formula & space group & functional & result \\
\hline
rhombohedral vanadium zinc nitride V$_2$ZnN & R-3m, rhombohedral & DFT (PBEsol) & resistivity times mean free path, ρλ (mean over directions) 11.42 10⁻¹⁶ Ω m²; resistivity times mean free path, ρλ (in the basal plane) 13.06 10⁻¹⁶ Ω m²; resistivity times mean free path, ρλ (along c) 9.128 10⁻¹⁶ Ω m²; Poisson's ratio (Hill average) 0.246; longitudinal speed of sound in a polycrystal 7.086 km/s; transverse speed of sound in a polycrystal 4.114 km/s \\
R-3 MgPdF6(01-12) on F-43m BAs(110) & - & r2SCAN+rVV10 & work of separation 2.23 J/m²; shortest distance across 1.33 Å; interface dipole 2.97 eV \\
monoclinic lithium beryllium indium bromide LiBeInBr$_4$ & P2$_1$/m, monoclinic & r2SCAN+rVV10 & quadrupole coupling size (Be) 0.078 MHz; highest NQR line (Be) 0.044 MHz; field gradient Vzz (In) -2.05 ×10²¹ V/m²; field gradient's asymmetry (In) 0.40; quadrupole coupling size (In) 38.2 MHz; highest NQR line (In) 6.29 MHz \\
monoclinic rubidium uranium bromide RbUBr$_4$ & C2/c, monoclinic & r2SCAN+U & mean electron mass 0.24 m_e \\
rhombohedral LiO$_8$ & R-3m, rhombohedral & r2SCAN meta-GGA & field gradient Vzz (Li) -0.11 ×10²¹ V/m²; field gradient's asymmetry (Li) 0.00; quadrupole coupling size (Li) 0.107 MHz \\
P63/mmc Mo2GaC(0001) on I-42d ZnSnP2(110) & - & r2SCAN+rVV10 & shortest distance across 2.35 Å; interface dipole 0.178 eV \\
rhombohedral ordered Mg$_{0.75}$Cd$_{0.25}$Br$_2$ & R-3m, rhombohedral & r2SCAN+rVV10 & electrons per atom (filled shells, Cd 4d) 10; band centre from the valence band top (filled shells, Cd 4d) -6.98 eV; electrons per atom (filled shells, Br 4p) 5.7; band centre from the valence band top (filled shells, Br 4p) -1.53 eV \\
Pd5Bi2 & Cccm & r2SCAN meta-GGA & electrons per atom (filled shells, Pd 4d) 9.4; band centre from the Fermi level (filled shells, Pd 4d) -2.73 eV; electrons per atom (filled shells, Bi 6s) 1.8; band centre from the Fermi level (filled shells, Bi 6s) -11.22 eV; electrons per atom (filled shells, Bi 6p) 3.0; band centre from the Fermi level (filled shells, Bi 6p) -3.99 eV \\